Computed values

HgCd3GeTe6 [Cc] by HSE06 -> net moment m per formula unit 0.00 Bohr magnetons